Simulation summary

At the CCSD(T) embedded in RPA+ level, migration of the N interstitial in 4H-CSi (q=0, unpaired electrons: 1) (remark: The program warned of lost_moment; this method missed its lab check) shows a migration barrier in the (0 0 1) plane of 2.44 eV.
At the r²SCAN on a learned potential's paths level, migration of the Ca interstitial in Ca2O7Ta2 (No. 227) (ion charge: 2, path: the easiest) shows a migration barrier of 1.21 eV.
According to HSE, Cl migration by the vacancy mechanism in ZnTe (zinc-blende, on Te's site, paired with a vacancy of Te, charge +3) (remark: The guest and the vacancy have formal charges of one sign, so they may repel, and be kept together only by the definition; The lowest form's or the saddle's largest moves, in the smaller cell and then in HSE06, add up to over 0.8 Å, so HSE06's value is less sure; this method missed its lab check) has a migration barrier in all three dimensions of 1.36 eV.
At the RPA+ on r²SCAN's orbitals level, Mg migration by the interstitial mechanism in BAs (zinc-blende, charge +2) (remark: this method missed its lab check) shows a migration barrier in all three dimensions of 2.09 eV.
At the CCSD(T) embedded in RPA+ level, migration of the Li interstitial in α-quartz O2Si (q=+1) (remark: this method missed its lab check) shows a migration energy barrier in the [0 0 1] direction of 0.15 eV.
According to RPA+ on HSE06's orbitals, migration of the In interstitial in ordered ferroelectric Hf0.5Zr0.5O2 (q=+1) (remark: this method missed its lab check) has a migration energy barrier in the [1 0 0] direction of 1.44 eV.
According to HSE, migration of the Ar interstitial in zinc-blende CdTe (q=0) (remark: this method missed its lab check) has a migration barrier in all three dimensions of 0.86 eV.
According to r²SCAN, migration of the H interstitial in orthorhombic N2OSi2 (q=+1) has an energy barrier for migration along [0 0 1] of 1.61 eV, an activation barrier for migration along the (1 0 0) plane (upper bound) of 1.65 eV and an upper limit of the migration energy for three-dimensional diffusion of 2.23 eV.
At the HSE level, migration of the Ca interstitial in zinc-blende SeZn (q=+2) shows an energy barrier for three-dimensional migration of 1.08 eV.
According to r²SCAN, migration of the Ag interstitial in fluorite-type CaF2 (q=0, unpaired electrons: 1) has an energy barrier for three-dimensional migration of 0.96 eV.
At the r²SCAN on a learned potential's paths level, O vacancy hopping in monoclinic HfO2 (No. 14) (ion charge: -2, path: the easiest) shows a migration barrier of 0.78 eV.
At the RPA+ on r²SCAN's orbitals level, Mn migration by the interstitial mechanism in ZnO (wurtzite, charge +2, unpaired electrons: 5) (remark: this method missed its lab check) shows a migration barrier in all three dimensions of 0.74 eV.
According to r²SCAN, Sn migration by the interstitial mechanism in GaP (F-43m) (zinc-blende, charge 0) has an energy barrier for three-dimensional migration of 1.08 eV.
At the CCSD(T) embedded in RPA+ level, N migration by the interstitial mechanism in Al2O3 (θ-phase, charge -3) (remark: this method missed its lab check) shows a migration energy barrier in the [0 1 0] direction of 1.50 eV.
At the HSE level, In-vacancy-assisted migration of In-site Sc in zinc-blende InP (q=-3) shows an energy barrier for three-dimensional migration of 1.68 eV and a highest solute-jump saddle-point energy E_sp of 0.83 eV.
At the HSE level, migration of the S interstitial in β-N4Si3 (q=0) (remark: this method missed its lab check) shows a migration energy barrier in the [0 0 1] direction of 0.83 eV.